First-principles data

CaSn(PO4)2 in C2/m, electrons by r2SCAN+SOC → thermoelectric power (TEP) at 900 K with doping of 1e+18 per cubic centimetre -601 μV/K, thermoelectric power (TEP) at 900 K with doping of 1e+19 per cubic centimetre -404 μV/K, thermoelectric power (TEP) at 900 K with doping of 1e+20 per cubic centimetre -216 μV/K, thermoelectric power (TEP) at 900 K with doping of 1e+21 per cubic centimetre -89 μV/K